Calculated properties

When TiMo5 (space group P4/mmm) is calculated with EAM (force field), the volume of the unit cell is 95.05 Å³ and the number of atoms in the cell is 6.
When La3ZnO (space group Pm-3m) is calculated with r2SCAN, the unit cell volume (Z = 1) is 126.3 Å³.